First-principles data

* Pd5Mg6As (space group Immm): r2SCAN shear modulus 31.9 GPa, Young's modulus 86.0 GPa, Poisson's ratio (μ) 0.35, calculated density 6.44 g/cm³, bulk modulus (K) 95.2 GPa, A^U 3.2
* RbCrTiV2O8 (space group Cm): r2SCAN shear modulus 62 GPa, Young's modulus 164 GPa
* Zr8Hf7RhO32 (space group P1): r2SCAN shear modulus 102 GPa, Young's modulus 260 GPa
* AgIrCa2N (space group P4/mmm): r2SCAN shear modulus 46.7 GPa, Young's modulus 119 GPa, Poisson's ratio (μ) 0.27, calculated density 6.81 g/cm³, bulk modulus (K) 74.0 GPa, A^U 2.4